DFT results

NiMnTeO6 (space group P42nm), at 300 K / r2SCAN+U / a-axis lattice thermal conductivity of a single 100 nm grain: 13 W/(m K) / κ_L ∥ b (within one 100 nm grain): 13 W/(m K) / intragranular κ_lat along the c axis (grain size 100 nm): 14 W/(m K)